1. rhombohedral Pb₃Hg₂Se₅ (space group R3m, #160): DFT (r2SCAN) formation enthalpy -0.4 eV atom⁻¹
2. amorphous Bi₁₃Ta₁₂.₄Zr₈O₆₆.₆: r2SCAN+rVV10 (remark: a learned potential made the glass; this method failed its lab check; its conductivities tend to be low) vibrational thermal conductivity at 100 K in the Allen–Feldman model 0.330 W/m·K, vibrational thermal conductivity at 150 K in the Allen–Feldman model 0.453 W/m·K, vibrational thermal conductivity at 200 K in the Allen–Feldman model 0.546 W/m·K, vibrational thermal conductivity at 250 K in the Allen–Feldman model 0.612 W/m·K, vibrational thermal conductivity at 400 K in the Allen–Feldman model 0.719 W/m·K, vibrational thermal conductivity at 500 K in the Allen–Feldman model 0.753 W/m·K
3. monoclinic C₈H₈BrNS₂ (space group P2₁, #4): r2SCAN+D3(BJ) average volume per atom 12 Å³/atom
4. tetragonal SrIr₂Al₂ (space group P4/nmm, #129): DFT (r2SCAN) ε_2^inter(0.5 eV) 44, ε_2^inter(0.75 eV) 31, ε_2^inter(1 eV) 30, ε_2^inter(1.25 eV) 25, ε_2^inter(1.5 eV) 22, ε_2^inter(2 eV) 24
5. Sr2Ag2ZrS5 (space group C2/m): DFT (r2SCAN) K/G 2.19, speed of longitudinal sound waves 4.78 km/s, transverse sound velocity 2.54 km/s, mean acoustic wave velocity 2.84 km/s, Debye temp. 300 K, κ_ph,min 0.69 W/m·K
6. triclinic CaPO₃F·2H₂O (space group P-1, #2), electrons: r2SCAN+SOC Seebeck coefficient α for a doping density of 1e+18/cm³ at room temperature -412 μV K⁻¹, Seebeck coefficient α for a doping density of 1e+19/cm³ at room temperature -221 μV K⁻¹, Seebeck coefficient α for a doping density of 1e+20/cm³ at room temperature -72 μV K⁻¹
7. rhombohedral Cr₂O₃ (space group R-3c, #167): BLYP (remark: of the electrons alone, at long wavelengths) real part of the refractive index 3.07, birefringence Δn 0.102 [observed: refractive index = 2.55 (hexagonal)]
8. SrMn(BO3)2 (space group R-3), at 600 K: r2SCAN+U κ_lat 4.6 W/m·K, phonon thermal conductivity of the isotopically pure crystal 4.6 W/m·K, κ_L at 100 nm grain size 3.6 W/m·K, phonon thermal diffusivity D_ph 1.4 mm²/s, isochoric heat capacity per unit volume 3.23 MJ/(m³ K), heat-capacity-weighted anharmonic linewidth (% of frequency) 2.6
9. monoclinic Na₃Sc₂IrO₆ (space group C2/m, #12): hybrid DFT (HSE06) theoretical minimum vertical gap between the valence and conduction bands 4.26 eV, theoretical E_g^SOC 3.95 eV, theoretical smallest same-k valence-to-conduction gap with SOC 4.03 eV
10. orthorhombic Y₃MgRhIr₂Zn₂ (space group Amm2, #38): DFT (r2SCAN) formation enthalpy -0.7 eV atom⁻¹
11. tetragonal CaZnSbF (space group P4/nmm, #129), electrons: r2SCAN+SOC (remark: The undoped crystal's own electrons and holes change the coefficient by 10 μV/K or more up to 10¹⁸ per cm³ at 600 K and up to 10¹⁹ at 900 K, and the second set's often at heavier doping and lower temperature too. Those values hang on the gap, and on giving electrons and holes the same relaxation time. r2SCAN usually makes a gap too narrow. HSE06 gives these bands a gap of 0.76 eV) Seebeck coefficient α for a doping density of 1e+18/cm³ at 600 K -242 μV K⁻¹, Seebeck coefficient α for a doping density of 1e+19/cm³ at 600 K -255 μV K⁻¹, Seebeck coefficient α for a doping density of 1e+20/cm³ at 600 K -83 μV K⁻¹
12. ε-VO(PO₄) (space group Cc, #9), electrons: r2SCAN+SOC Seebeck coefficient α for a doping density of 1e+18/cm³ at 900 K -811 μV K⁻¹, Seebeck coefficient α for a doping density of 1e+19/cm³ at 900 K -612 μV K⁻¹, Seebeck coefficient α for a doping density of 1e+20/cm³ at 900 K -414 μV K⁻¹, Seebeck coefficient α for a doping density of 1e+21/cm³ at 900 K -218 μV K⁻¹
13. tetragonal ordered AgGa₀.₅Al₀.₅Se₂ (space group I-4, #82), Se vacancy (V_Se): r2SCAN+rVV10 with HSE06 band edges unpaired-spin count for q = +2 0.00, unpaired-spin count for q = 0 0.00, unpaired-spin count for q = -1 1
14. hexagonal BeGeO₃ (space group P6₃cm, #185): DFT (r2SCAN) STH binding energy 1.02 eV, hole polaron level above the VBM 3.29 eV
15. tetragonal Ba₂Ca₂BiSbO (space group I4mm, #107): r2SCAN+rVV10 1D u_rms(Ba) at 298 K 0.103 Å, 1D u_rms(Ca) at 298 K 0.100 Å, 1D u_rms(Bi) at 298 K 0.094 Å, 1D u_rms(Sb) at 298 K 0.094 Å, 1D u_rms(O) at 298 K 0.107 Å
16. monoclinic InAl₇N₅AsP₂ (space group Pm, #6), [010] axis strained uniaxially by -1%: DFT (PBEsol) strain energy per atom 0.772 meV atom⁻¹, longitudinal stress in uniaxial tension (+) or compression (−) -1.236 GPa
17. hexagonal MnNbAl (space group P6₃/mmc, #194): DFT-LDA near-E_F spin polarization -19.19 %, largest local spin magnetic moment μ_spin 2.334 μ_B
18. triclinic C₅H₉N₉O₂S (space group P-1, #2): r2SCAN+rVV10 K/G 2.38, speed of longitudinal sound waves 4.00 km/s, transverse sound velocity 2.08 km/s, mean acoustic wave velocity 2.32 km/s, Debye temp. 326 K, κ_ph,min 1.0 W/m·K
19. triclinic Ca₄TiSn₃Si₄O₂₀ (space group P-1, #2): DFT (r2SCAN) C11 184 GPa, C12 78.9 GPa, C13 68.1 GPa, C22 225 GPa, C23 128 GPa, C33 244 GPa
20. Sr3USc2As6 (space group C2/m): r2SCAN+rVV10 theoretical smallest same-k valence-to-conduction gap with SOC 0.59 eV
21. P6222 TaGe2(10-10) on Cmcm YSi(001), fit 3: r2SCAN+rVV10 ideal work of separation (W_sep) 2.32 J/m^2, minimum distance across the interface d_min 2.46 Å, interfacial contact potential 0.826 eV
22. tetragonal BaMgInSn₂ (space group I-4m2, #119): DFT (r2SCAN) Drude plasma energy ħΩ_p 3.96 eV, rms electron group velocity at E_F 7.08 ×10⁵ m/s, bulk resistivity × electron mean free path 23.7 ×10⁻¹⁶ Ω m², smallest intraband plasma frequency 2.96 eV, max. plasma freq. 5.43 eV, electrical resistivity times electron mean free path (ρ·λ) for transport along the best axis 13.4 ×10⁻¹⁶ Ω m²
23. Rb3NaTh2S6 (space group C2/m), at 300 K: r2SCAN+rVV10 wavenumber below which vibrational modes carry 50% of the heat current 39 cm-1, wavenumber below which vibrational modes carry 90% of the heat current 88 cm-1
24. monoclinic ordered PtIn₀.₅Ga₀.₅ (space group P2₁/m, #11): DFT (r2SCAN) real relative permittivity (n² − k²) at 633 nm -2.5, ε_2 at 633 nm 14